Calculated properties

At the GGA-PBEsol level, Ta$_{3}$Cr$_{2}$Mo$_{4}$ (P$\bar{3}$m1, #164) shows a conventional cell volume of 136.4 Å³ and a number of formula units Z of 1.
According to r²SCAN, Ba$_{2}$AuAlSi$_{2}$ (P$\bar{6}$m2, #187) has a conventional cell volume of 166.6 Å³, a number of atoms in the cell of 6 and a volume per atom of 27.76 Å³.
At the r²SCAN+D3(BJ) level, C$_{6}$H$_{10}$INPbS$_{2}$ (P$\bar{1}$, #2) shows a conventional cell volume of 518.7 Å³, a number of atoms in the cell of 42 and a volume per atom of 12.35 Å³.
At the r²SCAN level, 3C-GaP shows a conventional cell volume of 164.4 Å³ and a number of atoms in the cell of 8.